Computed values

| Formula | Case | Theory | Remark | Result |
|---|---|---|---|---|
| hexagonal Ru(10$\bar{1}$0) on skutterudite IrAs$_3$(100) | - | r2SCAN+rVV10 with HSE06 band edges | this method failed a lab check: a barrier's change between two metals on one substrate | Schottky barrier to the conduction band 1.03 eV; Schottky barrier to the valence band -0.31 eV |
| fcc Ag(111) on hexagonal Na$_3$As(0001) | - | r2SCAN+rVV10 with HSE06 band edges | this method failed a lab check: a barrier's change between two metals on one substrate | Schottky barrier to the conduction band -0.22 eV; Schottky barrier to the valence band 0.93 eV |
| C49 ZrSi$_2$(010) on hexagonal CdSe(11$\bar{2}$0) | - | r2SCAN+rVV10 with HSE06 band edges | this method failed a lab check: a barrier's change between two metals on one substrate | Schottky barrier to the conduction band -0.0986 eV; Schottky barrier to the valence band 1.56 eV |
| Cr(110) on CaTiO3(100) (orthorhombic perovskite structure) | - | r2SCAN+rVV10 with HSE06 band edges | - | Schottky barrier to the conduction band 0.0675 eV |
| Pt_Ni substitutional defect at the interface between NiSi$_2$(001) and Si(001) | 1.69 × 10¹⁴ atoms per square centimeter | r²SCAN | an idealized interface; this method failed its lab check | Φ$_{Bn}$ 0.18 eV; hole Schottky barrier height 0.60 eV |
| ZrRu/AlP(110) | - | r2SCAN with HSE06 band edges | this method failed its lab check | Schottky barrier to the conduction band 0.36 eV; Schottky barrier to the valence band 1.90 eV |
| cubic HfN(100) on cubic LaAlO$_3$(110) | - | r2SCAN+rVV10 with HSE06 band edges | this method failed a lab check: a barrier's change between two metals on one substrate | Schottky barrier to the conduction band 0.230 eV; Schottky barrier to the valence band 4.64 eV |
| Pm-3m TmAu(110) on Ia-3d Y3Al5O12(110) | - | r2SCAN+rVV10 with HSE06 band edges | this method failed a lab check: a barrier's change between two metals on one substrate; 4f levels left out | Schottky barrier to the conduction band 1.15 eV; Schottky barrier to the valence band 5.10 eV |
| Tl(10$\bar{1}$0)/ML SnSe$_2$ | - | r2SCAN+rVV10 with HSE06 band edges | this method failed a lab check: a barrier's change between two contacts, against spectra | Schottky barrier to the conduction band 0.057 eV; Schottky barrier to the valence band 1.378 eV |
| P-3m1 Sc2C(0001) on P-4m2 InGaAs2(112) [zincblende (110)] | - | r2SCAN+rVV10 with HSE06 band edges | this method failed a lab check: a barrier's change between two metals on one substrate | Schottky barrier to the conduction band -0.08 eV; Schottky barrier to the valence band 0.64 eV |
| HfB2 on 4H-SiC(000-1) | - | r2SCAN with HSE06 band edges | this method failed its lab check | Schottky barrier to the conduction band 0.24 eV; Schottky barrier to the valence band 2.89 eV |
| orthorhombic CuTe(001) on tetragonal Ga$_2$AsP(100) [zincblende (110)] | - | r2SCAN+rVV10 with HSE06 band edges | this method failed a lab check: a barrier's change between two metals on one substrate | Schottky barrier to the conduction band 1.35 eV; Schottky barrier to the valence band 0.408 eV |
| Ti/AlP(001) | - | r2SCAN with HSE06 band edges | this method failed a lab check: a barrier's change between two contacts on one III–V crystal; this method failed a lab check: a barrier's change between two nitrides or other such compounds on Si or Ge | Schottky barrier to the conduction band 0.423 eV; Schottky barrier to the valence band 1.83 eV |
| Fd-3m ScNi2(100) on P3121 GeO2(10-11) | - | r2SCAN+rVV10 with HSE06 band edges | this method failed a lab check: a barrier's change between two metals on one substrate | Schottky barrier to the conduction band 0.463 eV; Schottky barrier to the valence band 4.97 eV |
| rhombohedral PdCoO$_2$(01$\bar{1}$2) on cubic GaN(110) | - | r2SCAN+rVV10 with HSE06 band edges | this method failed a lab check: a barrier's change between two metals on one substrate | Schottky barrier to the conduction band 1.12 eV; Schottky barrier to the valence band 1.88 eV |
| tetragonal MoSi$_2$(001) on mullite-type Bi$_2$Al$_4$O$_9$(100) | - | r2SCAN+rVV10 with HSE06 band edges | this method failed a lab check: a barrier's change between two metals on one substrate | Schottky barrier to the conduction band 2.70 eV; Schottky barrier to the valence band 1.16 eV |